Calculated properties

Calculations on Li4Fe3GaO8 in R-3m, #166 with r²SCAN+U yield a mh (∥ ab) of 2.3 m₀.